DFT results

According to hybrid DFT (HSE06), a neutral Cd-on-Zn antisite in BeCdZnTe3 in P3m1 (24-atom cell, from the pure elements) has an energy of formation of 0.22 eV.

At the DFT (r2SCAN) level, a neutral Pt monovacancy (V_Pt) in CuPt3Sc4 in R-3m, no. 166 (3a site (0, 0, 0), Pt-rich conditions) shows an energy of formation of 2.34 eV.